DFT results

When the (112) surface of Re2FeSi (space group Imm2) is calculated with r²SCAN (remark: on the second side of (112), next to Fe and Re), the r²SCAN co-adsorption energy of adjacent NH3 fragments is -1.54 eV.